TiRh2Al5 [P2/m] | HSE06 | cell volume: 116.8 Å³ | number of atoms in the cell: 8
orthorhombic SiGeO4 [C2221] | PBEsol | unit cell volume: 350.8 Å³ | number of formula units Z: 4
tetragonal Ag2SbAlS4 [I-4] | HSE06 | unit cell volume (16 atoms): 390.0 Å³ | volume per atom: 24.38 Å³
Al2SnSe [I-42d] | PET-OMAD-S+D3(BJ) (machine-learned potential) | cell volume: 413.1 Å³ | number of formula units Z: 4
Cd4SnTe5 [R-3m] | MACE-MPA-0 (machine-learned potential) | conventional cell volume (hexagonal axes, Z = 3): 889.1 Å³
tetragonal Ca4BiSe2Cl [I4/mmm] | MACE-MPA-0 (machine-learned potential) | unit cell volume (Z = 2): 457.8 Å³ | volume per atom: 28.61 Å³
Au4ZrO4 [P21] | r2SCAN | unit cell volume (Z = 4): 526.0 Å³
ZrNb2 [I4/mmm] | PBE | cell volume V: 119.4 Å³ | number of formula units Z: 2